DFT results

Task: estimate the r²SCAN+rVV10 result for the (101) face of La16Pd15AuSb32 (I-42m, tetragonal).
Answer: surface energy per unit area 1.0 J m-2

Task: estimate the r2SCAN result for the (001) surface of Na2CaP2O7 (P-1) (ending in NaO over O).
Answer: surface energy per unit area 0.5 J m-2

Q: What does r2SCAN give for the (210) surface of Nb4ZnSi (P4/mcc)?
A: The surface energy per unit area is 2.6 J m-2.

Task: estimate the rev-vdW-DF2+U+SOC result for the (101) surface of GdFe2B2 (I4/mmm) (6.7 Å film) (remark: doubtful: it includes the strain energy of another functional's geometry).
Answer: surface energy per unit area 2.5 J m-2